DFT results

Ga₂LaPdSi (#44) by DFT-r2SCAN => unit cell volume 189.9 Å³, number of formula units Z 2
GeIrPtSi (#26) by MACE-MPA-0 (machine-learned potential) => unit cell volume (8 atoms) 124.1 Å³